{"formula": "Yb2PtB2O6", "sg": "P-1, triclinic", "xc": "r²SCAN", "net moment [μB/atom]": 0.18}
{"formula": "Mg3Te2Se", "sg": "Cc", "case": "Te on Se's site, in the growth that favours it most", "xc": "r2SCAN+rVV10 with HSE06 band edges", "formation energy with Fermi level in mid gap [eV]": 0.01}